According to DFT-r2SCAN, the Zr-In-Al compound ZrInAl [I41/amd, tetragonal] has a modulus of elasticity in shear of 67.6 GPa, a Young's modulus E of 165 GPa, a lateral contraction ratio ν of 0.22, a crystallographic density D_x of 6.47 g/cm3, a bulk modulus B of 99.7 GPa and an A^U of 0.11.
At the DFT-r2SCAN level, tetragonal zircon BiVO4 [I41/amd, tetragonal] shows a highest lattice vibrational frequency of 930 cm⁻¹, a highest long-wavelength LO phonon frequency ω_LO of 929 cm⁻¹, a DOS-weighted average phonon frequency ω_av of 342 cm⁻¹, a Debye temperature from the mean phonon frequency of 655 K, a width of the largest phonon bandgap of 279 cm⁻¹ and a zero-point energy (ZPE) of 63.5 meV/atom.
According to DFT-PBEsol, francium silver sulfide (FrAg3S2) [P-3m1, trigonal] has a Debye temperature derived from elastic moduli of 123.3 K.
According to r2SCAN with HSE06 band edges, a P atom occupying a Si lattice site in benitoite-type BaSnSi3O9 (growth conditions giving the lowest defect formation energy) has a formation energy for E_F in the middle of the band gap of 0.11 eV.
According to r2SCAN + SOC, Ca(ClO2)2 [Ccce, orthorhombic] has a spin-orbit-induced spin splitting in the valence band of 0.00 meV, a k-linear spin-splitting coefficient of the valence band of 0.00 eV Å, an energy separation of the spin-split conduction bands of 0.00 meV and a linear spin-splitting coefficient of the conduction band of 0.00 eV Å.
At the HISS level, the La-Mg-Bi compound LaMgBi2 [I4/mmm, tetragonal] (remark: doubtful) shows an electronic density of states near the Fermi level (within about 0.2 eV) of 0.357 states/eV per atom.
At the HSE06 + SOC level, conduction-band electrons in Ge2As2Te5 [P-3m1, trigonal] shows a Seebeck coefficient S at T = 300 K and doping concentration 1e+18 cm⁻³ of -459 uV/K, a Seebeck coefficient S at T = 300 K and doping concentration 1e+19 cm⁻³ of -269 uV/K, a Seebeck coefficient S at T = 300 K and doping concentration 1e+20 cm⁻³ of -107 uV/K and a Seebeck coefficient S at T = 300 K and doping concentration 1e+21 cm⁻³ of -54 uV/K.
According to DFT-r2SCAN, Ti2GeWN6 [Pc, monoclinic] has a formation energy per atom of -0.82 eV/atom.
At the r2SCAN with HSE06 band edges level, a Cu monovacancy in roterbärite (BiCuPdSe3) shows a (0/-) thermodynamic transition level above the valence band edge of 0.01 eV and a (0/-) thermodynamic transition level below the conduction band edge of 0.99 eV.
At the r2SCAN+rVV10 level, potassium uranium tantalum sulfide (KUTaS6) [P312, trigonal] shows a hull distance of 92 meV/atom, a cohesive energy of 5.01 eV/atom, a crystallographic density D_x of 4.40 g/cm3 and a formation energy E_f calculated with spin–orbit coupling (SOC) of -1.280 eV/atom.
According to DFT-r2SCAN, magnesium zinc oxide (MgZnO2) [Pna21, orthorhombic] has an effective mass of electrons along the crystallographic c axis of 0.32 m_e, an electron effective mass along the b axis of 0.32 m_e and an electron effective mass along the a axis of 0.32 m_e.
According to r2SCAN+rVV10, KInSiSe3 [P-1, triclinic] has a d_NN(Si–Se) of 2.24 angstrom, a d_NN(In–Se) of 2.90 angstrom and a d_NN(K–Se) of 3.33 angstrom.